Task: estimate the r2SCAN meta-GGA result for Sr₂CaTeO₆ [I4/m].
Answer: total spin moment per formula unit 0.00 μB

Q: What does r2SCAN meta-GGA give for V₆NiGe [Pm3̄]?
A: The total spin moment is 3.08 μB/formula unit.

Q: What does r2SCAN meta-GGA give for Y₄O₄(O₂)F₂ [R3̄m]?
A: The magnetic moment is 0.00 μB/formula unit.

Task: estimate the r2SCAN meta-GGA result for HfGe [Fm-3m].
Answer: total magnetic moment 0.00 μB per formula unit

Task: estimate the DFT (PBEsol) result for Zr₃Cd [I4/mmm].
Answer: total magnetic moment per formula unit 0.00 μB

Task: estimate the r2SCAN meta-GGA result for Hf3TaFe4 [P4/mmm].
Answer: total magnetic moment per formula unit 0.00 μB

Task: estimate the r2SCAN meta-GGA result for Rb₂Al₂H₃ [Pmma].
Answer: total spin moment 0.00 μB/formula unit

Q: What does r²SCAN+rVV10 give for Zn₄SeS₃ [P4̄3m]?
A: The magnetic moment is 0.00 μB/formula unit.

Q: What does r²SCAN+rVV10 give for Pb2Sb2Te5 [P-3m1]?
A: The magnetic moment is 0.00 μB/formula unit.

Task: estimate the r²SCAN+rVV10 result for SrAg₅In₇ [Imm2].
Answer: magnetic moment per formula unit 0.00 μB

Task: estimate the HSE06 hybrid DFT result for α-gallium arsenate [P3₁21].
Answer: total spin moment 0.00 μB/formula unit

Q: What does r2SCAN meta-GGA give for Ca₃Ir(CN)₃ [P6₃/m]?
A: The magnetic moment is 0.00 μB per formula unit.

Q: What does r²SCAN+rVV10 give for C16H11Cl2CuN3O2 [P-1]?
A: The net magnetic moment is 0.00 μB per formula unit.

Q: What does r2SCAN meta-GGA give for MnCo₂B₄ [Immm] (remark: other calculations of this phase find no net moment)?
A: The magnetic moment per formula unit is 2.14 μB.

Task: estimate the r2SCAN meta-GGA result for Ti₃Cu₄Ga₄ [Immm].
Answer: net magnetisation 0.00 μB per formula unit

Task: estimate the DFT (PBEsol) result for TlGa₂₆SbAs₂₆ [F4̄3m].
Answer: total magnetization per formula unit 0.00 μB

Task: estimate the r2SCAN meta-GGA result for Sc₂CdC [P6₃/mmc] (remark: the magnetic order is undecided).
Answer: magnetic moment 0.7 μB per formula unit

Q: What does DFT (PBEsol) give for CoNiAg2Cu4 [Pm] (remark: another spin order may be lower)?
A: The magnetic moment is 2.04 μB/formula unit.

Task: estimate the r2SCAN meta-GGA result for Ag₂MgSiSe₄ [I4̄2m].
Answer: magnetic moment 0.00 μB/formula unit

Q: What does r2SCAN meta-GGA give for MgSn₂O₃ [Cmcm]?
A: The net magnetisation is 0.00 μB per formula unit.

Q: What does r²SCAN+U give for NaCo(SO4)F·2H2O [P21/m]?
A: The total spin moment is 0.00 μB/formula unit.

Q: What does PBE+U give for GeCr₄O₇ [P6₃]?
A: The total magnetic moment per formula unit is 0.01 μB.

Q: What does r2SCAN meta-GGA give for CaYNiH5 [Imm2]?
A: The total magnetization per formula unit is 0.00 μB.

Q: What does r2SCAN meta-GGA give for Mg₂FePtO₆ [R3̄] (remark: another spin order may be lower)?
A: The magnetic moment is 4.0 μB/formula unit.

Q: What does LDA+SOC give for Pt₂CoNi [C2/m] (remark: another spin order may be lower)?
A: The total magnetization per formula unit is 2.99 μB.

Task: estimate the r²SCAN+rVV10 result for Th(PO₄)I [P2₁/c].
Answer: net magnetisation 0.00 μB per formula unit

Q: What does r2SCAN meta-GGA give for Lu₆IrO₁₂ [R3̄]?
A: The magnetic moment is 0.00 μB/formula unit.

Q: What does r2SCAN meta-GGA give for NiMnO₂ [R3̄m]?
A: The net moment per formula unit is 0.00 μB.

Task: estimate the r2SCAN meta-GGA result for EuZnGe [P63/mmc].
Answer: total magnetic moment 7.0 μB per formula unit

Task: estimate the DFT (PBEsol) result for Ca₂PbCl₆ [Pnnm].
Answer: magnetic moment 0.00 μB per formula unit

Task: estimate the r²SCAN+rVV10 result for CsRbS [P4/nmm].
Answer: net magnetic moment 0.00 μB per formula unit

Q: What does r²SCAN+rVV10 give for C₈H₁₆CuF₆N₄O₄V [P2/c]?
A: The net magnetic moment is 0.00 μB/formula unit.